crystal, space group, theory, remark, result
GeO2, Pa-3, LAK, -, volume of the unit cell 105.4 Å³; number of formula units Z 4; volume per atom 8.779 Å³
Sc3CuO, Cmcm, DFT (PBEsol), -, volume of the unit cell 312.0 Å³; number of atoms in the cell 20
VWPd4, P4/mmm, DFT (r2SCAN), -, volume of the unit cell 88.86 Å³; number of atoms in the cell 6
LuNi4Sn, Cmmm, WC, -, volume of the unit cell (12 atoms) 173.1 Å³
AgCuAl3, R3m, MACE-MPA-0 (machine-learned potential), -, volume of the unit cell (hexagonal axes) 236.0 Å³; number of formula units Z 3; volume per atom 15.73 Å³
AlZn2, Cmmm, r2SCAN+D3(BJ)-ATM, -, volume of the unit cell 177.8 Å³; number of atoms in the cell 12
Ir4PtCu, Amm2, vdW-DF-cx, -, volume of the unit cell 168.6 Å³; number of formula units Z 2
CdZnS2, R3m, PET-OMAD-S (machine-learned potential), -, volume of the unit cell (hexagonal axes) 262.7 Å³; number of atoms in the cell 12
BeMgO3Zn, P1, DFT (r2SCAN), -, volume of the unit cell 679.7 Å³; number of atoms in the cell 72
AlRhRuTi, F-43m, DFT (PBEsol), -, volume of the unit cell 218.2 Å³; number of atoms in the cell 16
Br6Rb2Zr, Fm-3m, hybrid DFT (HSE06), -, volume of the unit cell (Z = 4) 1302 Å³; volume per atom 36.16 Å³
cadmium(II) chloride, R-3m, optB88-vdW, -, "volume of the unit cell (hexagonal axes, Z = 3) 226.2 Å³"
Pt3NiGeSi3, Pm, DFT (PBEsol), -, volume of the unit cell 115.6 Å³; number of formula units Z 1
Au2InTe3, Cc, r2SCAN+rVV10, -, volume of the unit cell (Z = 4) 756.5 Å³
GaAl3P2Sb2, Cm, hybrid DFT (HSE06), -, volume of the unit cell 393.3 Å³; number of formula units Z 2
As5GaIn5P, Cm, SevenNet-l3i5 (machine-learned potential), -, volume of the unit cell 674.5 Å³; number of formula units Z 2
MgCu2-type Al2Lu, -, DFT (PBEsol), -, volume of the unit cell (Z = 8) 451.5 Å³
cobalt monogermanide, Pnma, DFT (r2SCAN), -, volume of the unit cell (8 atoms) 104.5 Å³
Be3Ga7AlI16, P1, r2SCAN+rVV10, -, volume of the unit cell (27 atoms) 964.7 Å³
ZnSiO3, Fmmm, DFT (r2SCAN), -, volume of the unit cell (40 atoms) 633.2 Å³
CsCl-type PdSc, -, PET-OMAD-S (machine-learned potential), -, volume of the unit cell (2 atoms) 34.81 Å³; volume per atom 17.40 Å³
Ga2O5Sr2, Pbca, hybrid DFT (HSE06), -, volume of the unit cell (72 atoms) 1038 Å³; volume per atom 14.42 Å³
terbium monotelluride, I4/mmm, SevenNet-l3i5 (machine-learned potential), not the ground state, volume of the unit cell (Z = 2) 118.0 Å³
AsAu2Bi, R-3m, DFT (r2SCAN), -, "volume of the unit cell (hexagonal axes, Z = 3) 267.0 Å³; volume per atom 22.25 Å³"
Al4N2PAs, I-42m, DFT (PBEsol), -, volume of the unit cell (16 atoms) 242.7 Å³
BeFH, C2/m, r2SCAN+rVV10, -, volume of the unit cell (24 atoms) 241.2 Å³; volume per atom 10.05 Å³
Li2C2, Immm, DFT (r2SCAN), -, volume of the unit cell 93.28 Å³; number of atoms in the cell 8
Ta2Se5, Cmmm, DFT (PBE), -, volume of the unit cell 402.8 Å³; number of formula units Z 2
AlMoTiW, P4mm, DFT (PBEsol), -, volume of the unit cell 61.79 Å³; number of formula units Z 1
SSe5, C2, DFT (r2SCAN), -, volume of the unit cell 346.8 Å³; number of formula units Z 2
Cl4Cs2I2Y, I4/mmm, r2SCAN+rVV10, -, volume of the unit cell 646.7 Å³; number of atoms in the cell 18
NbPt6Sn, P4/mmm, PET-OMat-S (machine-learned potential), -, volume of the unit cell 131.3 Å³; number of formula units Z 1